Compound  Symmetry  System  Method  Remark  Result
barium magnesium pyrophosphate (BaMgP2O7)  P21/c  at 300 K  r2SCAN meta-GGA  -  cutoff frequency for 50% of the phonon heat transport 48 cm⁻¹
Cs3GaSe3  P21/c  -  HSE06 hybrid DFT  -  calculated minimum direct band gap 3.35 eV; calculated band-gap energy (incl. SOC) 3.23 eV
BaTiRuP2  I-4m2  -  r2SCAN meta-GGA  -  mean atomic volume 21 A^3/atom
zinc blende magnesium selenide  -  (211) slab  r2SCAN+rVV10  -  surface energy σ 0.8 J/m2
Cu2CdGeTe4  I-42m  missing Cu atom (VCu)  r2SCAN+rVV10 with HSE06 band edges  -  acceptor level (0/1−) above Ev 0.04 eV; acceptor level (0/1−) below Ec 0.65 eV
orthorhombic palladium diselenide  Pbca  electrons as charge carriers  r2SCAN + spin-orbit coupling  The undoped crystal's own electrons and holes change the coefficient by 10 μV/K or more up to 10²⁰ per cm³ at 300 K, up to 10²⁰ at 600 K and up to 10²⁰ at 900 K, and the second set's often at heavier doping and lower temperature too. Those values hang on the overlap, and on giving electrons and holes the same relaxation time. r2SCAN can close a real gap. HSE06 gives these bands a gap of 0.57 eV  max. power factor/τ (Seebeck magnitude ≥ 100 μV/K, T = 300 K) 9.2 ×10¹⁰ W/(m K² s); max. power factor/τ (Seebeck magnitude ≥ 100 μV/K, T = 600 K) 24 ×10¹⁰ W/(m K² s)
Sc2Co  I4/mcm  -  r2SCAN meta-GGA  -  TN 156 K; T_MFA 204 K; asymptotic Curie temperature 163 K; bandwidth of the spin-wave dispersion 92 meV; spin-wave velocity vsw (maximum) 9.9 km s⁻¹; minimum spin-wave velocity 8.0 km s⁻¹
BaCaSnBiO6  F-43m  -  OFR2  -  calculated E_gap 0.0 eV